DFT results

## BaFe2As2 (I4/mmm), (105) surface
r2SCAN results
surface formation energy: 0.75 J/m2

## Cs6Ta5ReOCl2F32(2 0 1) slab (P1, triclinic)
r2SCAN+rVV10 results
surface formation energy: 0.19 J/m2

## L12 Cu3Au(2 2 1) slab
r2SCAN results
surface formation energy: 1.48 J/m2

## Ba2TiGeO6(2 1 0) slab (Pm-3m, cubic)
r2SCAN+rVV10 results
surface formation energy: 1.37 J/m2

## Ti3AlN(0 1 1) slab (Cmcm, orthorhombic)
r2SCAN results
surface formation energy: 2.16 J/m2

## AsTe2 (P-3m1), (10-10) surface, 14.3 Å film
HISS results
remark: doubtful: it includes the strain energy of another functional's geometry
surface formation energy: 0.05 J/m2

## Fe3Ga4(0 0 1) slab (C2/m, monoclinic)
r2SCAN results
surface formation energy: 1.51 J/m2